Within MACE-MPA-0 (machine-learned potential), MgPb3Se3Te (space group R3m) is found to have a lowest optical phonon frequency at Γ (imaginary shown as negative) of 29.59 1/cm.

trigonal ZnCd5S5Te (space group P3m1) was studied in PBEsol, where its lowest optical phonon frequency at Γ (imaginary shown as negative) equals 19.79 1/cm.

rhombohedral ZnSb2S (space group R3m) was studied in r²SCAN+D3(BJ), where its lowest optical phonon frequency at Γ (imaginary shown as negative) equals 38.65 1/cm.

MnNi2Zn4 (space group R-3m) was studied in MACE-MPA-0 (machine-learned potential), where its lowest optical phonon frequency at Γ (imaginary shown as negative) equals 75.68 1/cm.

Within HSE06, orthorhombic Rh5Ta3 (space group Cmmm) (+1.6% (001) biaxial strain, out-of-plane dimension fixed) is found to have a lowest optical phonon frequency at Γ (imaginary shown as negative) of 95.61 1/cm.

Within PET-MAD-S 1.6 (machine-learned potential), cubic SnTi3 (space group Pm-3m) (under uniaxial strain of -0.5% in the [111] direction) is found to have a lowest optical phonon frequency at Γ (imaginary shown as negative) of 171.4 1/cm.

Within PET-OMat-S (machine-learned potential), hexagonal InSc2N (space group P6_3/mmc) is found to have a lowest optical phonon frequency at Γ (imaginary shown as negative) of 56.87 1/cm.

Within PBEsol, orthorhombic CdLi2Cl2Br2 (space group Cmmm) (constrained to the Li2MgCl2Br2 lattice) is found to have a lowest optical phonon frequency at Γ (imaginary shown as negative) of 70.92 1/cm, a ⟨ε∞⟩ of 3.748 and a direction-averaged n(0) of 1.936.

RuAsSe (space group P21/c) was studied in PBEsol, where its lowest optical phonon frequency at Γ (imaginary shown as negative) equals 115.0 1/cm, its lattice thermal conductivity (κxx + κyy + κzz)/3 at 300 K equals 28.31 W/mK and its directionally averaged lattice thermal conductivity at 300 K without isotope scattering equals 30.86 W/mK.

Within PET-OMat-S (machine-learned potential), MnP-type WP (space group Pnma) (-1% biaxial strain in the (010) plane) is found to have a lowest optical phonon frequency at Γ (imaginary shown as negative) of 116.4 1/cm.

Within HSE06+D3, orthorhombic CClN (space group Pmmn) (under an applied pressure of 1.5 GPa) is found to have a lowest optical phonon frequency at Γ (imaginary shown as negative) of 74.73 1/cm.

Within PBEsol, Fe2Pt (space group Cmmm) is found to have a lowest optical phonon frequency at Γ (imaginary shown as negative) of 100.1 1/cm.

tetragonal Ni2YbSi2 (space group I4/mmm) (biaxially strained by -0.75% in the (100) plane) was studied in PBEsol, where its lowest optical phonon frequency at Γ (imaginary shown as negative) equals 133.8 1/cm.

CdHfO3 (space group R-3) (on the lattice of MgHfO3) was studied in r2SCAN, where its lowest optical phonon frequency at Γ (imaginary shown as negative) equals 119.3 1/cm, its ⟨ε∞⟩ equals 4.314, its direction-averaged n(0) equals 2.077 and its extraordinary minus ordinary refractive index equals -0.102.

Within PET-OMAD-S (machine-learned potential), rhombohedral Ga4ZnP4S (space group R3m) is found to have a lowest optical phonon frequency at Γ (imaginary shown as negative) of 52.47 1/cm, a lattice thermal conductivity (κxx + κyy + κzz)/3 at 300 K of 36.65 W/mK, a lattice thermal conductivity perpendicular to the c axis at 300 K of 38.25 W/mK, a κph ∥ c at 300 K of 33.45 W/mK and a directionally averaged lattice thermal conductivity at 300 K without isotope scattering of 38.58 W/mK.

orthorhombic Ca2BaS3 (space group Immm) was studied in PET-OMat-S (machine-learned potential), where its lowest optical phonon frequency at Γ (imaginary shown as negative) equals 85.82 1/cm.